DFT results

At the r²SCAN level, Mo$_{3}$Ga$_{2}$ [P4/mbm, #127] shows a total magnetic moment of 0.00 μB/formula unit.
At the r²SCAN level, Mg$_{2}$B$_{24}$C [P$\bar{4}$n2, #118] shows a magnetic moment of 0.00 μB per formula unit.
At the r²SCAN+rVV10 level, As$_{2}$TeS [Imm2, #44] shows a magnetic moment of 0.00 μB/formula unit.
At the GGA-PBEsol level, CrCl3 [C2/m] shows a total magnetic moment per formula unit of 3.0 μB.
At the r²SCAN level, Rh$_{5}$AuC$_{4}$ [P3, #143] shows a net moment per formula unit of 0.00 μB.
At the rev-vdW-DF2 level, FeCuO$_{3}$ [R$\bar{3}$, #148] shows a net moment of 0.00 μB/formula unit.
According to r²SCAN, CaBPO5 [P3121] has a magnetic moment of 0.00 μB/formula unit.
At the r²SCAN+rVV10 level, Ag$_{5}$TiS$_{4}$ [P$\bar{1}$, #2] (remark: the magnetic order is undecided) shows a magnetic moment of 0.69 μB/formula unit.
At the r²SCAN level, Fe$_{4}$Al$_{13}$ [C2/m, #12] shows a magnetic moment of 0.00 μB per formula unit.
At the r²SCAN level, Ca$_{2}$Co$_{2}$GeN [Immm, #71] shows a total magnetic moment per formula unit of 0.00 μB.
At the LDA (VWN) level, CoPt$_{2}$Pd$_{2}$ [I4mm, #107] (remark: another spin order may be lower) shows a net magnetic moment of 2.84 μB per formula unit.
At the r²SCAN+U level, RbFe$_{2}$Cl$_{6}$ [P3m1, #156] shows a magnetic moment of 0.00 μB/formula unit.
At the r²SCAN level, Ti$_{3}$WO$_{8}$ [Immm, #71] (remark: another spin order may be lower) shows a net magnetic moment of 1.97 μB per formula unit.
According to HSE, Na$_{2}$LaAg(BO$_{3}$)$_{2}$ [P2$_{1}$/c, #14] has a total magnetic moment of 0.00 μB/formula unit.
According to r²SCAN, Fe$_{2}$Ni [I4/mmm, #139] has a magnetic moment of 6.58 μB per formula unit.
According to PBEsol+SOC, FeAgO$_{4}$ [I$\bar{4}$, #82] (remark: another spin order may be lower) has a magnetic moment of 0.99 μB per formula unit.
At the AM05 level, FeSnSi [I4/mmm, #139] shows a net moment of 0.30 μB/formula unit.
At the GGA-PBEsol level, wurtzite FeN shows a magnetic moment of 0.00 μB per formula unit.
According to r²SCAN+U, zircon-type CaCrO$_{4}$ has a total magnetization of 0.00 μB per formula unit.
According to LDA+SOC, Mn6NiAs2 [P-62m] (remark: doubtful; another spin order may be lower) has a net moment per formula unit of 2.25 μB.
At the GGA-PBEsol level, Mn2Rh3Bi [P-3m1] shows a total magnetization of 9.26 μB per formula unit.
According to DFT-LDA, CrAu$_{3}$ [Pm$\bar{3}$m, #221] has a total magnetic moment per formula unit of 4.44 μB.
At the vdW-DF-C09 level, FeTiO$_{3}$ [R3c, #161] shows a magnetic moment of 0.00 μB/formula unit.
At the SCAN+rVV10 level, AgCuFe$_{2}$O$_{4}$ [P$\bar{6}$m2, #187] (remark: other calculations of this phase find no net moment) shows a magnetic moment of 6.35 μB per formula unit.
At the r²SCAN+rVV10 level, Rb$_{2}$Mg(H$_{2}$P$_{2}$O$_{7}$)$_{2}$·2H$_{2}$O [P$\bar{1}$, #2] shows a total magnetization of 0.00 μB per formula unit.
According to r²SCAN+rVV10, Li$_{2}$Pd$_{3}$AuH$_{3}$ [P$\bar{6}$2m, #189] has a net magnetic moment of 0.00 μB per formula unit.
At the r²SCAN+rVV10 level, CoC4N2H8O4 [C2/m] (remark: another spin order may be lower) shows a total spin moment per formula unit of 3.00 μB.
At the r²SCAN+U level, SrCo(PO$_{4}$)$_{2}$ [P$\bar{1}$, #2] shows a total magnetic moment per formula unit of 0.00 μB.
According to r²SCAN, Nb$_{3}$B$_{2}$C [Cmmm, #65] has a net magnetic moment of 0.00 μB per formula unit.
According to r²SCAN, NdAlH$_{6}$ [R$\bar{3}$m, #166] (remark: 4f moments left out) has a magnetic moment per formula unit of 0.00 μB.
At the LAK level, spinel CdCr2S4 [Fd-3m] shows a magnetic moment of 6.00 μB/formula unit.
According to r²SCAN, Sm$_{5}$Fe$_{2}$Ga [I4/mcm, #140] (remark: 4f moments left out) has a net moment of 0.00 μB/formula unit.